* orthorhombic V-Fe-Zn compound VFeZn12 (No. 65): GGA-PBE (remark: another spin order may be lower) total magnetic moment per formula unit 4.10 μB
* cubic Cd2Ni3TeO8 (No. 212): r2SCAN+U total magnetic moment per formula unit 0.00 μB
* monoclinic Na3PO4 (No. 5): r2SCAN+rVV10 total magnetic moment per formula unit 0.00 μB
* Cs4NiPdSbP3 (P21/m): r²SCAN total magnetic moment per formula unit 0.00 μB
* hexagonal sodium strontium arsenide (NaSrAs) (No. 194): HSEsol total magnetic moment per formula unit 0.00 μB
* trigonal W2SiSe2S4 (No. 164): optB86b-vdW total magnetic moment per formula unit 0.00 μB
* Pb4La4Ti7O24 (R3): r2SCANh total magnetic moment per formula unit 0.00 μB
* monoclinic HfSeS2 (No. 11): r2SCAN+rVV10 total magnetic moment per formula unit 0.00 μB
* CsFeF6 (R-3): r2SCAN+U (remark: the magnetic order is undecided) total magnetic moment per formula unit 0.00 μB
* tetragonal yttrium scandium sulfide (Y4Sc3S8) (No. 139): r²SCAN total magnetic moment per formula unit 0.00 μB
* inverse Heusler Fe2CoSi (No. 216): r²SCAN total magnetic moment per formula unit 5.25 μB
* perovskite KNiF3: vdW-DF-cx (remark: in its own antiferromagnetic order) total magnetic moment per formula unit 0.00 μB
* triclinic C40H28MnN2O6 (No. 2): r2SCAN+rVV10 total magnetic moment per formula unit 5.00 μB
* triclinic gadolinium tungsten molybdenum oxide (Gd8W7Mo5O48) (No. 1): r²SCAN (remark: the magnetic order is undecided) total magnetic moment per formula unit 0.00 μB
* rhombohedral Ni2FeSbO6 (No. 146): r2SCAN+U total magnetic moment per formula unit 1.0 μB
* rhombohedral Na7O3(OH) (No. 160): r2SCAN+rVV10 total magnetic moment per formula unit 0.00 μB
* Ac2Ge2Te (R-3m): r2SCAN+D4 total magnetic moment per formula unit 0.00 μB
* hexagonal nickel copper silicide (NiCuSi) (No. 194): r²SCAN total magnetic moment per formula unit 0.00 μB
* orthorhombic AgMo(PO4)F2 (No. 19): r2SCAN+rVV10 total magnetic moment per formula unit 2.00 μB
* tetragonal Y-Ag-In compound Y4AgIn3 (No. 123): r²SCAN total magnetic moment per formula unit 0.00 μB
* tetragonal Sr-Eu-Ag compound SrEu4Ag5 (No. 123): r²SCAN (remark: another spin order may be lower) total magnetic moment per formula unit 29.69 μB
* cubic copper molybdenum oxide (Cu3MoO6) (No. 205): r²SCAN total magnetic moment per formula unit 0.00 μB
* Ta3TeSe5 (Cm): r2SCAN+rVV10 total magnetic moment per formula unit 0.00 μB
* cubic zirconium titanium oxide (Zr3TiO) (No. 221): r2SCAN+rVV10 total magnetic moment per formula unit 0.00 μB